First-principles data

MgCl₂ in No. 51 | PBE+D3(BJ) | unit cell volume 136.1 Å³ | number of formula units Z 2 | volume per atom 22.68 Å³
KNa2Cl3 in Immm | GGA-PBEsol | volume of the unit cell (Z = 2) 296.3 Å³ | volume per atom 24.69 Å³
CsHgF in P4/nmm | r²SCAN | unit-cell volume 177.3 Å³ | number of formula units Z 2
CsAt in Pm-3m | r2SCAN+rVV10 | volume of the conventional unit cell (Z = 1) 99.92 Å³ | volume per atom 49.96 Å³
Eu2MnSi2O7 in P-421m | PBE+U | unit cell volume (Z = 2) 354.0 Å³
Ti₁₉Ge₄N₁₆ in No. 166 | r²SCAN | cell volume V (hexagonal axes) 1251 Å³ | number of formula units Z 3
Ag | r²SCAN | volume of the unit cell (4 atoms) 69.15 Å³ | volume per atom 17.29 Å³
BaCeAg₂Cl₈ in No. 2 | r2SCAN+rVV10 | unit cell volume 317.2 Å³ | number of formula units Z 1